We ran DFT-r2SCAN on PdCuAu₂ [Fm3̄m] and found that its real dielectric function ε_1(633 nm) is -9.0 and its imaginary permittivity ε″ at 633 nm is 14.
We ran DFT-r2SCAN on RuIr₄ [I4/m] (remark: metallic, and in good metals electrons carry most of the heat) and found that its K/μ is 1.51, its P-wave velocity V_P is 5.84 km s⁻¹, its transverse acoustic velocity is 3.46 km s⁻¹, its Debye velocity is 3.83 km s⁻¹, its Debye characteristic temperature is 473 K and its minimal lattice thermal conductivity (k_min) is 1.2 W m⁻¹ K⁻¹.
We ran DFT-HSE06 on L10 TiRh (under uniaxial strain of -1.5% in the [001] direction) and found that its mean Fermi velocity ⟨v_F⟩ is 5.523 10⁵ m/s.
When electrons in Rb2PdI2Br4 [I4/mmm] is calculated with r2SCAN+SOC (remark: The undoped crystal's own electrons and holes change the coefficient by 10 μV/K or more up to 10¹⁹ per cm³ at 600 K and up to 10¹⁹ at 900 K, and the second set's often at heavier doping and lower temperature too. Those values hang on the gap, and on giving electrons and holes the same relaxation time. r2SCAN usually makes a gap too narrow. HSE06 gives these bands a gap of 0.85 eV), the max. power factor/τ (Seebeck magnitude ≥ 100 μV/K, T = 300 K) is 8.8 ×10¹⁰ W/(m K² s).
We ran DFT-r2SCAN on FeNi2Au [P-1] and found that its E_f is -0.06 eV atom⁻¹.
We ran r2SCAN+rVV10 shifted to the HSE06 gap on BaSn₂I₆ [R3̄m] and found that its refractive index perpendicular to the c axis at 589 nm is 2.61 and its real part of the refractive index for E ∥ c at 589 nm is 2.47.
When BiSbS₃ [Pnma] is calculated with r2SCAN+rVV10, the V/N is 24.8 Å^3/atom.
We ran DFT-r2SCAN on GdFe2GeP [I4mm] and found that its total magnetic moment per atom is 0.00 Bohr magnetons per atom.
We ran DFT-PBEsol on a (0001)-cut slab of Nb₄W₃ (~13 Å thick ({111} of the parent cubic lattice), outermost W replaced by V) and found that its workfunction is 4.05 eV.
We ran r2SCAN with HSE06 band edges on Ag-site Sr (SrAg) in Ag₂Mo₂O₇ [P1̄] (Wyckoff position 2i (0.23, 0.73, 0.54), chemical potentials set by the decomposition products) (remark: further charges may be stable) and found that its E_form (E_F at midgap) is 0.89 eV.
When La5Ir2O12 [C2/m] is calculated with DFT-r2SCAN, the Ir–O nearest-neighbor distance is 1.96 Å and the La–O nearest-neighbor distance is 2.43 Å.
We ran r2SCAN+rVV10 on TiO₂(110) (P4₂/mnm) with a Ca₃SiO(110) overlayer and found that its W_sep is 1.56 J/m², its minimum interfacial distance is 2.24 Å and its interface dipole barrier is -2.18 eV.
When CrPt9Sn2 [P4/mmm] is calculated with r2SCAN+SOC, the magnetic anisotropy constant K is 2.90 MJ/m³, the magnetic anisotropy ΔE is 3.4 meV per magnetic atom, the anisotropy field B_a is 36 T, the κ (magnetic hardness) is 9.46, the upper limit of the energy product is 8 kJ/m³ and the spin magnetisation is 0.20 T.
We ran DFT-r2SCAN on Sc₂Zn₃Ga [Fmmm] and found that its Ga 4p orbital occupancy per atom is 3.3 and its band center ε_4p − E_F of occupied Ga states is -2.57 eV.
We ran DFT-HSE06 on Cd₄PoSe₃ [Pmm2] and found that its calculated bandgap energy is 0.61 eV.
We ran r2SCAN+rVV10 with HSE06 band edges on Amm2 BaTiO3(100) on P-4m2 AlInP2(001) [zincblende (100)], fit 3 and found that its valence band offset of BaTiO₃ with respect to AlInP₂ is -1.99 eV and its conduction band offset of BaTiO₃ with respect to AlInP₂ is -0.657 eV.
When Rb₂LiAlSb₂ [Ibam] is calculated with r2SCAN+rVV10, the Al–Sb nearest-neighbor distance is 2.74 Å, the Li–Sb nearest-neighbor distance is 2.94 Å and the Rb–Sb nearest-neighbor distance is 3.63 Å.
We ran DFT-r2SCAN on WCoNi₄ [C2/m] and found that its DOS at the Fermi level (SOC included) is 0.64 per eV per atom and its E_coh (SOC) is 5.07 eV atom⁻¹.
When Cs₃La(AsO₄)₂ [P3̄m1] is calculated with DFT-r2SCAN, the E_hull is 0.0 meV/atom, the cohesive energy is 4.66 eV atom⁻¹ and the ρ_calc is 4.79 g/cm3.
When Sr₄Zr₄O₁₁ [P1] is calculated with DFT-r2SCAN, the single-crystal elastic constant C24 is 3.3 GPa, the single-crystal elastic constant C25 is 0.4 GPa, the single-crystal elastic constant C26 is 17.7 GPa, the single-crystal elastic constant C34 is 3.1 GPa, the single-crystal elastic constant C35 is -0.4 GPa and the single-crystal elastic constant C36 is -0.1 GPa.
When CuAsTe₂ [Pnma] is calculated with r2SCAN+rVV10, the Cu–Te nearest-neighbor distance is 2.53 Å and the As–Te nearest-neighbor distance is 2.63 Å.
When CeTiAsO₂ [Cmcm] is calculated with DFT-r2SCAN, the EFG V_zz (Ti) is -12.0 ×10²¹ V/m², the η of the EFG at Ti is 0.05, the absolute value of the nuclear quadrupole coupling constant of titanium is 71.9 MHz, the highest zero-field quadrupole resonance frequency of the Ti nuclei is 15.4 MHz, the EFG V_zz (As) is -9.89 ×10²¹ V/m² and the η of the EFG at As is 0.06.
In experiments on CsCeCdSe3 (Cmcm), the band gap is 2.4 eV (orthorhombic). When CsCeCdSe3 [Cmcm] (on the r2SCAN+rVV10 structure) is calculated with LC-ωPBE, the calculated minimum vertical gap between the valence and conduction bands is 7.78 eV.
We ran PET-OMAD-S (machine-learned potential) on TiV2Ga3 [Cmmm] (+2.4% uniaxial strain along [010]) (remark: without LO-TO splitting) and found that its highest Γ-point phonon frequency is 307 1/cm.